Crystal; Space group; System; Method; Remark; Result; expt.
BaCrP2O7; No. 2; -; r2SCAN+U; -; θ_CW -3.4 K; -
TaFe2Pt intermetallic; No. 119; -; r2SCAN; -; "unscreened Drude plasma energy 4.35 eV; minimum Drude plasma frequency over polarization directions 4.04 eV; lowest-energy plasmon 14.05 eV; opaque-surface solar absorptance α_sol 45 %; T_vis of a 10 nm film 18 %; width of the hyperbolic frequency range 0.00 eV"; -
Nb2PdIn intermetallic; No. 51; -; r2SCAN; -; "interband ε_2 at 3 eV 16; interband ε_2 at 5 eV 11"; -
ordered Mg0.75Cd0.25Te0.25S0.75; No. 160; -; r2SCAN; -; V/N 25.7 Å³ per atom; -
ordered Sb2Se1.5S1.5; No. 11; -; r2SCAN+rVV10; -; "square root of the per-axis mean-square displacement (MSD) of Sb at 298 K 0.130 Å; square root of the per-axis mean-square displacement (MSD) of Se at 298 K 0.118 Å; square root of the per-axis mean-square displacement (MSD) of S at 298 K 0.122 Å"; -
SrB2S4; Cc; N substituting for S (site 2 of 4), 1 in 24; HSE06; doubtful: the result may have an error that comes from the set-up or the analysis; largest local spin magnetic moment μ_spin 0.450 μ_B; -
ordered Mg0.25Cd0.75Te; No. 215; -; r2SCAN+rVV10; -; "shear modulus G 13.4 GPa; E 36.2 GPa; Poisson's ratio (μ) 0.36; density ρ 5.28 g/cc; bulk modulus of elasticity 41.6 GPa; elastic anisotropy (universal index) 0.97"; -
Cs2OsO3; P63/mmc; -; r2SCAN+rVV10; has imaginary modes; "most negative phonon frequency -71 cm⁻¹; frequency of the highest phonon mode 913 cm⁻¹"; -
BaPbSi2O6; No. 63; positive charge carriers (holes); r2SCAN with spin–orbit coupling; -; "Seebeck coefficient at 600 K and a carrier concentration of 1e+18 cm⁻³ 794 μV K⁻¹; Seebeck coefficient at 600 K and a carrier concentration of 1e+19 cm⁻³ 596 μV K⁻¹; Seebeck coefficient at 600 K and a carrier concentration of 1e+20 cm⁻³ 398 μV K⁻¹; Seebeck coefficient at 600 K and a carrier concentration of 1e+21 cm⁻³ 203 μV K⁻¹"; -
RbTe2O6; C2/m; -; r2SCAN; -; static dielectric constant 19.6; -
La4RuIr intermetallic; No. 65; -; PBEsol; without LO-TO splitting; highest phonon wavenumber at q = 0 (without LO–TO splitting) 169 cm⁻¹; -
europium palladium hydride (EuPdH3); No. 221; -; r2SCAN; -; DOS at E_F 0.26 per eV per atom; -
Li4(OH)3Cl; No. 11; electron carriers; r2SCAN with spin–orbit coupling; -; "peak thermoelectric power factor per relaxation time at room temperature 3.3 ×10¹⁰ W/(m K² s); peak thermoelectric power factor per relaxation time at 600 K 9.0 ×10¹⁰ W/(m K² s); peak thermoelectric power factor per relaxation time at 900 K 16 ×10¹⁰ W/(m K² s)"; -
Tl5Hg2I4Br5; No. 140; -; r2SCAN+rVV10; -; "energy above hull (E_hull) 0.0 meV/atom; crystal binding energy relative to isolated atoms 2.38 eV atom⁻¹; density ρ 7.02 g/cc; formation enthalpy with spin-orbit coupling -0.672 eV atom⁻¹"; -
LaAuOS; No. 67; -; SevenNet-0 (machine-learned potential); -; "modulus of rigidity (Hill average) 26.33 GPa; Young's modulus E in the Hill approximation 70.54 GPa; Hill-averaged Poisson ratio 0.339; polycrystalline longitudinal elastic wave velocity v_l 3.649 km s⁻¹; polycrystalline shear wave velocity 1.799 km s⁻¹; Debye temperature (elastic) 223.1 K"; -
NaBS2 (sodium metathioborate); No. 167; -; r2SCAN; -; "m_h (∥ ab) 0.62 m_e; hole effective mass along the c axis 3.1 m_e"; -
DyICl2; No. 63; -; r2SCAN+rVV10; -; V/N 27.6 Å³ per atom; -
Hf4TiSn3O16; P1; -; r2SCAN; -; incompressibility 188 GPa; -
MgHf2ZrRh4 intermetallic; No. 166; -; r2SCAN; -; "real part ε_1 of the complex permittivity for 633 nm light 1.3; imaginary permittivity ε″ at 633 nm 10"; -
barium copper indium sulfide (BaCu3InS4); No. 40; positive charge carriers (holes); HSE06 with spin–orbit coupling; -; "Seebeck coefficient at 600 K and a carrier concentration of 1e+18 cm⁻³ 690 μV K⁻¹; Seebeck coefficient at 600 K and a carrier concentration of 1e+19 cm⁻³ 492 μV K⁻¹; Seebeck coefficient at 600 K and a carrier concentration of 1e+20 cm⁻³ 295 μV K⁻¹; Seebeck coefficient at 600 K and a carrier concentration of 1e+21 cm⁻³ 108 μV K⁻¹"; -
Sr3Al4 intermetallic; No. 63; -; r2SCAN; -; "width of the hyperbolic frequency range 0.00 eV; average interband dielectric loss factor ε″ over the 800–2500 nm band 32"; -
Ba4MgS5; R-3m; on the lattice of Ba4MgSe5; r2SCAN+D3(BJ); -; theoretical direct gap E_g,dir 2.830 eV; -
SrCaPd intermetallic; No. 62; -; r2SCAN; -; "Sr 4d PDOS at E_F (states/eV/Sr atom) 0.72; Ca 3d PDOS at E_F (states/eV/Ca atom) 0.36; Pd 4d PDOS at E_F (states/eV/Pd atom) 0.091"; -
CuI; F-43m; on the lattice of CuAt; HSEsol; -; theoretical direct gap E_g,dir 2.367 eV; unstrained CuI (γ, zincblende, F-43m): band gap = 3.12 eV (0 K, direct)
CrSCl (chromium sulfide chloride); -; two-dimensional crystal; HSE06; doubtful; ionization energy 7.88 eV; -
Cs2Nd2(SeO3)(TeO3)I4; No. 6; temperature: 300; r2SCAN; -; "maximum directional lattice thermal conductivity at room temperature from the Boltzmann transport equation with r2SCAN 0.46 W m-1 K-1; isotopically pure average lattice thermal conductivity at room temperature (r2SCAN, BTE) 0.37 W m-1 K-1; proportion of heat-carrying phonon scattering due to four-phonon interactions in an r2SCAN BTE calculation at room temperature 29.0 %; phonon mean free path at which the normalized cumulative κ_L reaches 0.5 (BTE with r2SCAN, T = 300 K) 1.8 nm; phononic thermal conductivity κ_ph parallel to the crystallographic a axis at room temperature from the BTE at the r2SCAN level 0.46 W m-1 K-1; b-axis lattice thermal conductivity at room temperature from the Boltzmann transport equation with r2SCAN 0.43 W m-1 K-1"; -
LiRuBr6; R-3; -; SevenNet-l3i5 (machine-learned potential); not the ground state; "modulus of rigidity (Hill average) 4.37 GPa; Young's modulus E in the Hill approximation 11.64 GPa; stiffness matrix element C11 16.72 GPa; stiffness matrix element C12 7.52 GPa; stiffness matrix element C13 8.98 GPa; stiffness matrix element C33 20.01 GPa"; -
manganese antimonide (MnSb4); No. 12; -; r2SCAN+rVV10; -; "bare plasma frequency ω_pl 3.04 eV; root mean square (RMS) electron velocity on the Fermi surface 5.06 ×10⁵ m/s; interconnect figure of merit ρλ 28.2 ×10⁻¹⁶ Ω m²; lowest Drude plasma frequency 2.58 eV; maximum plasma energy ħω_p 3.34 eV; resistivity scaling figure of merit ρλ for the best axis 22.8 ×10⁻¹⁶ Ω m²"; -
lutetium iron boride (LuFeB4); No. 55; -; r2SCAN with spin–orbit coupling; -; m_L(Fe) with spins along the c direction 0.044 μ_B; -
C18H18Br2N2; No. 14; -; r2SCAN+rVV10; -; "conduction-band density-of-states effective mass 3.1 m_e; conduction-band effective DOS at room temperature 1.4e+20 per cm³; spacing of the two lowest CBs 0.00 eV; effective hole mass 13 m_e; density-of-states mass m_d* for holes 16 m_e; effective density of states in the valence band at room temperature 1.6e+21 per cm³"; -
TiBi2 intermetallic; No. 70; -; r2SCAN; -; "shear modulus G 39 GPa; E 100 GPa"; -
La2Y2Mg; C2/m; -; r2SCAN; -; "interband ε_2 at 3 eV 8.4; interband ε_2 at 5 eV 3.3"; -